Calculated properties

r²SCAN+U gives O5 V1 Zn3 (P2₁) (remark: the magnetic order is undecided) a largest site-resolved magnetic moment of 0.75 μ_B, a spontaneous magnetization of 0.00 T and a magnetic energy difference ΔE = E_other − E_FM (lowest-energy other order) of 0.0 meV per magnetic atom.

DFT (r2SCAN) gives the Ca1 Co2 Si2(001) surface (I4/mmm) (top layer a half layer of Ca, then Si) a surface energy of 1.44 J/m².

DFT (r2SCAN) gives Pt2 Ru1 Ta1 (P4/mmm) an unscreened plasma energy of the conduction electrons of 4.60 eV, a minimum unscreened ħω_p over polarizations of 4.07 eV, a lowest plasmon excitation energy of 14.19 eV, a solar-weighted absorptance of an optically thick sample of 40 %, a visible light transmittance of a 10 nm film of 9 % and an energy width ΔE of the hyperbolic window of 0.00 eV.

r²SCAN+rVV10 gives F8 In2 Zn3 (C2/m) a V/N of 16.5 Å3/atom.